DFT results

r²SCAN gives Ti2RuB2 (P4/mbm) (remark: doubtful) an ab-plane electron-phonon resistivity at 300 K of 40.44 μΩ-cm, a phonon-limited resistivity along the c axis at 300 K of 18.61 μΩ-cm, a λe-ph of 0.166 and an electronic mean free path at T = 300 K of 18.75 nm.